Calculated properties

At the DFT-r2SCAN level, Cs$_{2}$I$_{4}$Sr in I4/mmm shows a magnetic moment of 0.00 μB/atom.
At the r2SCAN+rVV10 level, Ag$_{2}$C$_{2}$O$_{6}$Zn in R-3 shows a density of 5.56 g/cm³, an energy above competing phases of 37 meV/atom and a cohesive energy of 4.86 eV/atom.
At the r2SCAN+rVV10 level, ScRhTe in F-43m shows a magnetic moment of 0.00 μB/atom.
According to r2SCAN+rVV10, CuGeS$_{3}$ in P2$_{1}$/m (600 K) has a median speed (heat carriers along the best direction) of 2.2 km/s and a median lifetime (heat carriers along the best direction) of 3.2 ps.
At the r2SCAN+rVV10 level, Br$_{2}$Cl$_{4}$PuRb$_{2}$ in C2/m shows a distance to the next valence band of its spin of 0.24 eV.
At the DFT-r2SCAN level, NdZnSbO in P4/nmm (at 300 K) shows a median speed (heat carriers along the best direction) of 1.7 km/s and a median lifetime (heat carriers along the best direction) of 5.4 ps.
At the DFT-HSE06 level, Cs2TlVOF5 in I4mm shows a computed least direct gap of 4.18 eV and a computed band gap with spin-orbit coupling of 4.16 eV.
According to r2SCAN with spin–orbit coupling, AuCaSb in P6$_{3}$mc (remark: The undoped crystal's own electrons and holes change the coefficient by 10 μV/K or more up to 10²⁰ per cm³ at 300 K, up to 10²⁰ at 600 K and up to 10²⁰ at 900 K, and the second set's often at heavier doping and lower temperature too. Those values, of which some even have their sign reversed, hang on the overlap, and on giving electrons and holes the same relaxation time. r2SCAN can close a real gap) has a undoped Seebeck coefficient (a, 300 K) of 11 μV/K, a undoped Seebeck coefficient (a, 600 K) of -16 μV/K, a undoped Seebeck coefficient (a, 900 K) of -25 μV/K and a undoped Seebeck coefficient (c, 300 K) of 24 μV/K.
At the r2SCAN+rVV10 level, a (101) slab of As$_{2}$SiSr in I-42d (remark: may be polar) shows a surface energy of 0.89 J/m2.
According to DFT-r2SCAN, the (010) surface of LaCuGe2 in Cmcm (ending in La over Ge) has a work function of 2.24 eV.
At the SevenNet-0 (machine-learned potential) level, Ti2FeSn3 in Cmmm (remark: not the ground state) shows a lowest optical phonon at the zone centre (negative if imaginary) of -43.50 cm⁻¹.
According to DFT-PBEsol, Re9Al8Si10 in I4mm has a formation energy of -0.49 eV/atom.
According to DFT-r2SCAN, NaZn(CO$_{3}$)(OH) in Pc has an electron density of states mass of 0.53 m_e, an effective density of conduction states at 300 K of 9.6e+18 per cm³, a distance to the next conduction band of 1.45 eV, a hole mass of 2.9 m_e, a hole density of states mass of 4.3 m_e and an effective density of valence states at 300 K of 2.3e+20 per cm³.
According to DFT-PBEsol, neutral antisite Rh on the Ge sublattice in Al$_{4}$Ge$_{2}$Mg$_{2}$Rh in C2/m (supercell size: 36 atoms) has a mean outward shift of the defect site's first shell of neighbours of -0.147 Å and a largest shift of a host atom of 0.228 Å.
According to DFT-HSE06, AcCa$_{2}$O$_{6}$Ru in Pc has a computed least direct gap of 2.88 eV.
According to r2SCAN+rVV10, melt-quenched amorphous Hf$_{0.42}$La$_{0.31}$Zr$_{0.16}$Ti$_{0.11}$O$_{1.845}$ (remark: a learned potential made the glass) has a density of 7.158 g/cm³, a Young's modulus of 122.435 GPa, a mean coordination of the cations of 6.552, a mean bond length of 2.238 Å and a formation energy of -3.711 eV/atom.
At the DFT-r2SCAN level, AlCo$_{2}$Hf in Fm-3m shows a reflectance (450 nm) of 47 %, a reflectance (550 nm) of 43 %, a reflectance (633 nm) of 46 % and a reflectance (650 nm) of 46 %.
At the DFT-r2SCAN level, AsGeRu$_{2}$Sr in I4mm shows a bulk modulus of 89 GPa.
At the DFT-r2SCAN level, As$_{2}$Hf$_{6}$Rh in P-62m shows a nearest neighbours (Hf–Rh) of 2.61 Å and a nearest neighbours (Hf–As) of 2.84 Å.
According to r2SCAN+U and HSE06, Mg6FeO8 in Fm-3m has a strongest infrared line of 432 cm-1, a strongest infrared line's intensity of 3508 km/mol, a total infrared intensity of 8362 km/mol and a highest polar longitudinal frequency of 711 cm-1.
At the r2SCAN+rVV10 level, a tetragonal MoSi$_{2}$(110)/antifluorite K$_{2}$S(111) junction (remark: this method failed a lab check: work of separation) shows a work of separation of 0.34 J/m².
According to r2SCAN with spin–orbit coupling, p-type conduction in Ge$_{2}$K$_{2}$O$_{7}$Pb$_{2}$ in P-3 has a Seebeck coefficient at 900 K (doping 1e+18 per cm³) of 784 μV/K, a Seebeck coefficient at 900 K (doping 1e+19 per cm³) of 586 μV/K, a Seebeck coefficient at 900 K (doping 1e+20 per cm³) of 387 μV/K and a Seebeck coefficient at 900 K (doping 1e+21 per cm³) of 189 μV/K.
According to r2SCAN with HSE06 band edges, a C-on-P substitution in yttrium pentaphosphide in P2$_{1}$/m (Wyck. 4f, x/a = 0.38, y/b = 0.59, z/c = 0.05) has a zero phonon line (hole capture at charge -1) of 0.39 eV, a relaxation energy (hole capture at charge -1) of 0.24 eV, a mean phonon energy (hole capture at charge -1) of 27 meV, a lower bound on the Huang Rhys factor (hole capture at charge -1) of 9.1 and a classical barrier to nonradiative capture (hole capture at charge -1) of 0.02 eV.
According to r2SCAN+rVV10 with HSE06 band edges, K on B's site in h-BN in P63/mmc has a unpaired electrons (charge +1) of 3, a unpaired electrons (charge 0) of 2, a unpaired electrons (charge -1) of 1 and a unpaired electrons (charge -2) of 0.00.